Calculated properties

Task: estimate the BLYP result for Gd2CuO4 (gadolinium cuprate) [I4/mmm, no. 139].
Answer: spin magnetic moment of Gd 6.79 μ_B and spin magnetic moment of Cu 0.00 μ_B

Q: What does r2SCAN+U shifted to the HSE06 gap give for CuFe2Ti3P6O24 [P1, no. 1]?
A: The static refractive index n(0) is 1.83, the electronic dielectric constant is 3.33, the refractive index n (λ = 589 nm) is 1.88, the birefringence Δn at long wavelengths is 0.037, the birefringence (λ = 589 nm) is 0.043 and the direct absorption onset at α = 1 μm⁻¹ is 3.03 eV.